Calculated properties

Compound	Space group	Case	Method	Remark	Result	measured
Mg2ZnO3	Cmc21	-	r2SCAN	signs depend on the cell's orientation	SHG coefficient d33 -4.13 pm/V; SHG coefficient d31 1.18 pm/V; SHG coefficient d32 1.07 pm/V	-
RuO2 (110)	P42/mnm	12.6 Å film	r2SCAN	-	WF 5.52 eV	RuO2 (P42/mnm): work function 4.9 eV
YSnF7	P21/c	n-type carriers	r2SCAN + spin-orbit coupling	-	S at carrier concentration 1e+18 cm⁻³ and T = 300 K -464 μV K⁻¹; S at carrier concentration 1e+19 cm⁻³ and T = 300 K -269 μV K⁻¹; S at carrier concentration 1e+20 cm⁻³ and T = 300 K -104 μV K⁻¹	-
Mo3Se3I	R-3	-	r2SCAN	-	hull distance 0.0 meV per atom; cohesive energy of the solid 4.26 eV per atom; mass density 6.63 g cm⁻³; energy of formation including the spin-orbit interaction -0.582 eV per atom	-